Calculated properties

Calculations on Na2Mg2SbP (P4mm) with r2SCAN + SOC yield a valence-band spin splitting of 0.00 meV, a conduction-band spin splitting of 0.00 meV and a coefficient α of the linear-in-k spin splitting in the conduction band of 0.19 eV Å.